Compound, Space group, Functional, Remark, Result
BaBiS2F, #129, PBE+D3(BJ), -, cell volume V 245.1 Å³; number of formula units Z 2; volume per atom 24.51 Å³
In3Al2AsSb4, Cm, LDA, -, cell volume V (20 atoms) 601.7 Å³; volume per atom 30.08 Å³
VGaS2, R-3m, PET-OMAD-S (machine-learned potential), -, unit cell volume (hexagonal axes) 203.8 Å³; number of formula units Z 3; volume per atom 16.98 Å³
Sc3Ga, Immm, PBEsol, -, cell volume V 166.8 Å³; number of formula units Z 2
PdIn2F5, #123, PBEsol, -, unit cell volume 147.3 Å³; number of formula units Z 1; volume per atom 18.42 Å³
Hf3VSi4, #47, r2SCAN, -, unit cell volume 130.6 Å³; number of atoms in the cell 8; volume per atom 16.33 Å³
Y3Pt2AuIn3, P-62m, r2SCAN, -, unit cell volume 197.8 Å³; number of formula units Z 1
K4V2O7, #12, r²SCAN+U, -, unit cell volume 452.9 Å³; number of formula units Z 2
Ta4CoNi3Si4, Pmm2, PBEsol, -, unit cell volume (Z = 1) 178.0 Å³
KPtF3, #221, PBEsol, -, unit cell volume (Z = 1) 79.71 Å³
ZnGa2Ge2Te2S, #164, r²SCAN+rVV10, -, unit-cell volume 410.9 Å³; number of formula units Z 2
MgCd3S3Te, Pmn21, r2SCAN, doubtful: two programs disagree under PBEsol, unit cell volume (16 atoms) 430.8 Å³